{"compound": "ZnPt₂TiLa", "space_group": "I4̄m2, #119", "method": "DFT (r2SCAN)", "magnon bandwidth [meV]": 58}
{"compound": "TiIrSn", "space_group": "F-43m", "method": "DFT (r2SCAN)", "magnon bandwidth [meV]": 354}